Simulation summary

[r²SCAN] BaEuAg2S2F2 (P4mm): ρλ along the worst axis = 419 ×10⁻¹⁶ Ω m², charge-current spin polarization Pj = 20 %
[r²SCAN] Zn4Fe (I4/m): ρλ along the worst axis = 16.3 ×10⁻¹⁶ Ω m²
[r²SCAN] CoMnW (Imma): ρλ along the worst axis = 14.1 ×10⁻¹⁶ Ω m²
[r²SCAN] La6CO2N2 (C2/m): ρλ along the worst axis = 25.3 ×10⁻¹⁶ Ω m², charge-current spin polarization Pj = -3 %